## orthorhombic AmB<sub>2</sub>H<sub>8</sub> (Fdd2)
DFT (r2SCAN) results
Am local moment: 6.14 μ_B

## tetragonal Ga<sub>2</sub>PtIrSr (P4/nmm)
DFT (r2SCAN) results
imaginary part of the interband dielectric function at 3 eV: 10
imaginary part of the interband dielectric function at 5 eV: 4.3

## amorphous Si79N16H5 at 2.418 g/cm³
r²SCAN+rVV10 results
remark: a learned potential made the glass; this method failed its lab check; its conductivities tend to be low
harmonic (Allen-Feldman) thermal conductivity at 600 K: 0.819 W m⁻¹ K⁻¹

## cubic IrVGe (F-43m), 193Ir nuclear gamma resonance (NGR) spectrum
DFT (r2SCAN) results
chemical isomer shift of Ir relative to iridium metal: 1.41 mm/s
Ir quadrupole splitting: 0.00 mm/s

## Mg0.1Zn0.9SiAs2 (I-42d), random alloy
DFT (r2SCAN) results
formation enthalpy: -0.29 eV per atom

## VZn3 on α-Ga2O3(0001)
DFT (r2SCAN) results
interfacial energy per unit area (γ<sub>int</sub>): 1.59 J/m2

## SnGeBi<sub>4</sub>Se<sub>8</sub>, isolated sheet, both in-plane lattice constants changed by +4%
HSEsol results
calculated energy gap: 0.00 eV

## cubic PdGe<sub>2</sub> (Fm-3m)
DFT (r2SCAN) results
real relative permittivity (n² − k²) at 633 nm: -2.4
imaginary part of the relative permittivity at 633 nm: 22

## orthorhombic strontium orthosilicate (Pnma)
r²SCAN+U, at the ground state's structure results
estimated E<sub>C</sub> − E_5d(Ce³⁺): 1.06 eV

## monoclinic Sn<sub>3</sub>In<sub>2</sub>Br<sub>8</sub> (C2/m)
r²SCAN+rVV10 results
effective mass of electrons: 0.45 mₑ

## BaAsSe2 (C2)
r²SCAN + spin-orbit coupling results
spin-orbit-induced spin splitting in the valence band: 9 meV
linear spin-splitting coefficient for holes: 0.14 eV Å
spin splitting of the conduction band: 0.00 meV
conduction-band spin-splitting coefficient α: 0.11 eV Å

## trigonal RuSnCaO<sub>6</sub> (P-31c)
DFT (r2SCAN) results
average phonon frequency: 348 cm⁻¹
Debye temp. (from avg. phonon frequency): 668 K
maximum phonon gap width Δω<sub>max</sub>: 27 cm⁻¹
energy of zero-point lattice vibrations: 64.7 meV per atom
specific heat capacity at constant volume c<sub>V</sub> (T = 298 K): 0.487 J/g·K

## trigonal MoHfS<sub>3</sub>Te (P3m1)
r²SCAN+rVV10 results
density of electronic states g(E) within roughly 0.2 eV on either side of the Fermi level: 0.304 states/eV per atom

## monoclinic Pt<sub>2</sub>GeO<sub>6</sub> (C2/m), free carriers (electrons)
r²SCAN + spin-orbit coupling results
Seebeck coefficient S at T = 600 K and doping concentration 1e+18 cm⁻³: -610 μV/K
Seebeck coefficient S at T = 600 K and doping concentration 1e+19 cm⁻³: -413 μV/K
Seebeck coefficient S at T = 600 K and doping concentration 1e+20 cm⁻³: -227 μV/K
Seebeck coefficient S at T = 600 K and doping concentration 1e+21 cm⁻³: -108 μV/K

## tetragonal Al<sub>8</sub>Au<sub>4</sub>BaSi (I4/mmm)
DFT (r2SCAN) results
mean atomic volume: 19.3 Å³/atom

## chalcopyrite zinc tin phosphide (I-42d), P on the Sn site, under the most favorable growth conditions for the defect
r²SCAN with HSE06 band edges results
defect formation enthalpy with the Fermi energy at midgap: 1.15 eV